DFT results

compound	symmetry	theory	result
rhombohedral AgSnCl3	R-3	PBEsol	unit cell volume (hexagonal axes, 30 atoms) 787.0 Å³
In2GaAlAsP3	Pmm2	PBE+D3	unit cell volume 190.9 Å³; number of formula units Z 1